Computed values

Q: What does r2SCAN give for TaNb4Ge3 (I4/mcm)?
A: The formation energy is -0.52 eV/atom.

Q: What does r2SCAN give for trigonal Co<sub>3</sub>Be<sub>2</sub>Ge (cobalt beryllium germanide) (P-3m1)?
A: The formation energy is -0.21 eV/atom.

Q: What does r2SCAN give for Na3Np2MoN6 (C2/m)?
A: The magnetic moment is 0.00 μB/atom.

Task: estimate the r2SCAN result for orthorhombic Ca<sub>2</sub>In<sub>3</sub>Sn<sub>3</sub> intermetallic (Pmmm).
Answer: elastic constant (C11) 64.0 GPa, elastic constant (C12) 36.6 GPa, elastic constant (C13) 38.0 GPa, elastic constant (C22) 62.6 GPa, elastic constant (C23) 35.6 GPa and elastic constant (C33) 66.8 GPa

Task: estimate the r2SCAN result for monoclinic CaLa<sub>5</sub>N<sub>6</sub> (calcium lanthanum nitride) (C2/m).
Answer: plasma frequency 2.52 eV, rms Fermi velocity 4.77 ×10⁵ m/s, resistivity times mean free path 39.2 ×10⁻¹⁶ Ω m², lowest plasma frequency 0.40 eV, highest plasma frequency 4.33 eV and resistivity times mean free path along best axis 13.7 ×10⁻¹⁶ Ω m²

Task: estimate the r2SCAN result for WC-type MoN.
Answer: electrons per atom (filled shells, Mo 4d) 4.5, band centre from the Fermi level (filled shells, Mo 4d) -4.49 eV, electrons per atom (filled shells, N 2p) 4.0 and band centre from the Fermi level (filled shells, N 2p) -6.74 eV

Q: What does r2SCAN give for monoclinic Ni<sub>3</sub>B (nickel boride) (P2<sub>1</sub>/m)?
A: The interband ε2 (0.5 eV) is 83, the interband ε2 (0.75 eV) is 54, the interband ε2 (1 eV) is 41, the interband ε2 (1.25 eV) is 33, the interband ε2 (1.5 eV) is 25 and the interband ε2 (2 eV) is 15.

Q: What does HSE06 give for cubic Na<sub>2</sub>RbAsF<sub>6</sub> (Fm-3m)?
A: The calculated smallest direct gap is 4.244 eV and the median energy of the optical transitions is 11.05 eV.

Q: What does r2SCAN give for orthorhombic IrPSe (Pca2<sub>1</sub>) (absolute temperature 300 K)?
A: The median free path (heat carriers) is 140 nm, the median speed (heat carriers) is 3.1 km/s and the median lifetime (heat carriers) is 43 ps.

Task: estimate the HSE06 result for orthorhombic Sr<sub>2</sub>BN<sub>2</sub>H (Pnma).
Answer: calculated band gap 4.08 eV

Q: What does r2SCAN with HSE06 band edges give for Cl on O's site in CaBi2O4 (C2/c) (site 8f at 0.1 0.06 0.28)?
A: The transition level above valence band (+1/-1) is 3.03 eV and the transition level below conduction band (+1/-1) is 0.64 eV.

Q: What does r2SCAN give for monoclinic Ba<sub>3</sub>RhO<sub>6</sub> (barium rhodium oxide) (C2/m)?
A: The field gradient Vzz (Rh) is -1.35 ×10²¹ V/m² and the field gradient's asymmetry (Rh) is 0.40.

Q: What does r2SCAN+rVV10 give for Cu2SnO5 (P2)?
A: The volume is 10.6 Å³/atom.

Q: What does r2SCAN+U give for triclinic Cr(SeO<sub>3</sub>)F (P-1)?
A: The Neel temperature is 37 K, the mean field temperature is 76 K, the Curie Weiss temperature is -52 K, the magnon bandwidth is 15 meV, the fastest magnon speed is 6.3 km/s and the slowest magnon speed is 1.7 km/s.

Task: estimate the r2SCAN result for RbNaTlF3 (P21/m).
Answer: distance to the next valence band 0.00 eV

Q: What does r2SCAN give for monoclinic NaO<sub>3</sub> (sodium oxide) (P2<sub>1</sub>)?
A: The density is 2.272 g/cm³, the mean distance to the nearest neighbour is 1.598 Å, the lattice constant a is 4.343 Å, the lattice constant b is 4.082 Å, the lattice constant c is 6.145 Å and the β of the conventional cell is 107.7 °.